Computed values

O1 S2 Y2 (space group No. 62) by r2SCAN → unit cell volume (Z = 4) 389.6 Å³
Ca1 O2 (space group No. 15) by BEEF-vdW → unit cell volume (Z = 4) 160.3 Å³
Cu1 Mg1 P2 Y1 (space group No. 156) by r2SCAN+D3(BJ) → unit cell volume (5 atoms) 92.58 Å³
Ge1 N1 Na1 (space group No. 186) by r2SCAN → unit cell volume 84.60 Å³, number of atoms in the cell 6, volume per atom 14.10 Å³